{"compound": "ordered CoAlSi0.5Ge0.5", "space_group": "Imma, no. 74", "method": "r2SCAN", "avg. distance from Si to its 10 NNs [angstrom]": 2.574}